DFT results

Pd$_7$Co in Fm$\bar{3}$m | HSE06 | minimum optical phonon frequency ω$_{min}$ at the Γ point (imaginary modes negative) 86.30 1/cm
LaPd2 in Fd-3m | SevenNet-0 (machine-learned potential) | minimum optical phonon frequency ω$_{min}$ at the Γ point (imaginary modes negative) 31.53 1/cm
C3H5AuClN in P21/m | MACE-MPA-0+D3(BJ) (machine-learned potential) | minimum optical phonon frequency ω$_{min}$ at the Γ point (imaginary modes negative) 30.86 1/cm
chalcopyrite SnZnP$_2$, +1.6% uniaxial strain along [001], other dimensions held | PBEsol | minimum optical phonon frequency ω$_{min}$ at the Γ point (imaginary modes negative) 81.27 1/cm